Simulation summary

OFR2 predicts that Pd4S (#114) has a cell volume V (Z = 2) of 146.2 Å³ and a volume per atom of 14.62 Å³.
MACE-MPA-0 (machine-learned potential) gives Sr2Cu3O4I2 (#139) a conventional cell volume (Z = 2) of 447.5 Å³ and a volume per atom of 20.34 Å³.
r²SCAN gives CrSbSe (#14) a cell volume of 270.1 Å³ and a number of formula units Z of 4.
GGA-PBEsol predicts that Ag (Im-3m) has a volume of the unit cell of 33.49 Å³ and a number of atoms in the cell of 2.
r2SCAN+rVV10 gives NiBr2 (#14) a cell volume (6 atoms) of 141.3 Å³.
PET-MAD-S 1.6 (machine-learned potential) gives PtCu2O4 (#88) a unit-cell volume (28 atoms) of 300.1 Å³ and a volume per atom of 10.72 Å³.
r²SCAN predicts that Cu3AgHg2Si2S8 (#1) has a cell volume V (16 atoms) of 319.2 Å³.
GGA-PBE gives In3Li5O4 (C2/m) a volume of the unit cell (24 atoms) of 365.8 Å³.